DFT results

compound & space group & functional & remark & result \\
\hline
rock-salt cobaltous oxide & Fm$\bar{3}$m, cubic & DFT (PBEsol) & not the ground state & unit cell volume 72.94 Å³; number of formula units Z 4; volume per atom 9.117 Å³ \\
WCu$_{2}$Al & P4/mmm, tetragonal & TM & - & unit cell volume (Z = 1) 51.91 Å³; volume per atom 12.98 Å³ \\
Ti$_{6}$PtGa & Pm$\bar{3}$, cubic & MS-B86bl & - & unit cell volume 129.0 Å³; number of atoms in the cell 8 \\
Sr$_{2}$BiAlO$_{6}$ & Fm$\bar{3}$m, cubic & DFT (r2SCAN) & - & unit-cell volume (40 atoms) 501.6 Å³ \\